## LuHf3NiRh3Bi4 (R3m)
r2SCAN with the gap of HSE06, with independent particles results
extinction coefficient k of the film at 365 nm: 2.54
365 nm refractive index (RI) of the film: 3.76